La2Au3Al4Si (P-4m2) by r2SCAN meta-GGA → 5d orbital population per La atom (occupied states) 2.3, occupied La 5d band center relative to the Fermi level -2.35 eV, 4f orbital population per La atom (occupied states) 0.2, occupied La 4f band center relative to the Fermi level -1.96 eV, 5d orbital population per Au atom (occupied states) 9.5, occupied Au 5d band center relative to the Fermi level -5.54 eV
Br2Cl4HfSe4 (P-1) by r²SCAN+rVV10 shifted to the HSE06 gap → refractive index at 589 nm for light polarized at 41° to a 2.34, refractive index at 589 nm for light polarized at 49° to a 3.87, refractive index n at 36° from [010] (λ = 589 nm) 5.72
wolframite-type indium orthovanadate (P2/c), mobile electrons by r²SCAN with spin–orbit coupling → Seebeck coefficient S at room temperature and doping concentration 1e+18 cm⁻³ -657 uV/K, Seebeck coefficient S at room temperature and doping concentration 1e+19 cm⁻³ -459 uV/K, Seebeck coefficient S at room temperature and doping concentration 1e+20 cm⁻³ -263 uV/K, Seebeck coefficient S at room temperature and doping concentration 1e+21 cm⁻³ -95 uV/K
Zn0.625Mg0.375Al2O4 (Fd-3m), configurationally random alloy by r2SCAN meta-GGA → mean atomic volume 9 A^3/atom
beta-trisilicon tetranitride, Hf_Si–O_N complex by PBE0 (remark: some electrons of Hf_Si(-2) may be the host's own; the host may rearrange around O_N(-1)) → complex binding energy (energy cost of separating the pair) for Hf_Si[2-] + O_N[-] → (Hf_Si-O_N)[3-] 1.96 eV
OsP2(010) (Pnnm)/Ba4Sb2O(101) (I4/mmm) interface by r²SCAN+rVV10 → work of separation 1.14 J m-2, shortest film–substrate distance 2.67 Å, potential step due to the interface dipole 3.09 eV
NbSb2Ti5 (P-4m2) by r2SCAN meta-GGA → absolute value of the nuclear quadrupole coupling constant of antimony 9.28 MHz, highest Sb NQR frequency 2.50 MHz
BaSrCa2Zn2Te6 (Amm2) by r²SCAN+D3(BJ) → directionally averaged hole effective mass (harmonic mean) 0.401 m0, maximum zone-centre phonon frequency ω_max of the modelled cell 208.4 cm^-1, enthalpy of mixing ΔH_mix from the Cmcm end members BaCaZnTe3 and SrCaZnTe3 2.426 meV per atom
Ga1.875Dy0.125O3 (C2/m), configurationally random alloy by r2SCAN meta-GGA → avg. NN spacing (Ga–O) 1.94 Å, avg. NN spacing (Dy–O) 2.16 Å
B2Co2La(101) slab (I4/mmm), outermost layer a half layer of La, subsurface Co by r2SCAN meta-GGA → change in distance of the outermost La atoms from the slab midplane on relaxation -0.16 Å
F8SiSr2 (C2/m) by r²SCAN+D3(BJ) → lowest zone-centre optic mode frequency (negative when imaginary) 75.49 cm^-1, ε_∞ (isotropic average) 2.044, zero-frequency electronic refractive index (directional average) 1.430
CeSn3 (Pm-3m) by revPBE → a-axis length 4.756 Å [expt.: a = 4.721 Å (powder, 293 K, X-ray diffraction)]